First-principles data

## LaZrSi (space group P4/nmm)
mBEEF results
volume of the unit cell (Z = 2): 148.4 Å³

## L12 HfRh₃
rev-vdW-DF2 results
volume of the unit cell: 60.16 Å³
number of formula units Z: 1

## SnGeSi2O8 (space group C2)
GGA-PBE results
volume of the unit cell: 388.0 Å³
number of formula units Z: 2

## PtNiCuAl₃ (space group Amm2)
MACE-MPA-0 (machine-learned potential) results
volume of the unit cell (Z = 2): 163.0 Å³
volume per atom: 13.58 Å³

## PdAsS (space group P2₁3)
r²SCAN results
volume of the unit cell (Z = 4): 215.2 Å³
volume per atom: 17.93 Å³

## Y₃PdNiCuAl₃ (space group P-6)
HSE results
volume of the unit cell (Z = 1): 172.4 Å³
volume per atom: 19.16 Å³

## Li₃Au (space group Fm-3m)
LDA results
volume of the unit cell (Z = 4): 227.1 Å³

## Al₃Si (space group Pm-3m)
vdW-DF2 results
volume of the unit cell (4 atoms): 67.69 Å³

## V₆Cr₅Rh (space group Immm)
r²SCAN results
volume of the unit cell (Z = 2): 307.9 Å³

## ordered Cs₀.₅Rb₀.₅Br (space group P4/mmm)
AM05 results
volume of the unit cell (4 atoms): 154.2 Å³
volume per atom: 38.56 Å³

## NaAg₄Br₅ (space group I4/mmm)
PET-OMat-S (machine-learned potential) results
volume of the unit cell: 505.7 Å³
number of atoms in the cell: 20

## Pb₃Hg₃Se₅Te (space group P3m1)
AM05 results
volume of the unit cell: 420.8 Å³
number of atoms in the cell: 12
volume per atom: 35.07 Å³

## Y₃RhIr₂Ga₂Sn (space group Amm2)
r²SCAN results
volume of the unit cell (Z = 2): 354.1 Å³
volume per atom: 19.67 Å³

## HfZr (space group R-3m)
GGA-PBEsol results
volume of the unit cell (hexagonal axes, 6 atoms): 131.2 Å³

## Pb₄S₃Te (space group R3m)
vdW-DF2 results
volume of the unit cell (hexagonal axes): 920.0 Å³
number of formula units Z: 3
volume per atom: 38.33 Å³

## ordered AlAs₀.₅P₀.₅ (space group P-4m2)
GGA-PBE results
volume of the unit cell: 88.60 Å³
number of atoms in the cell: 4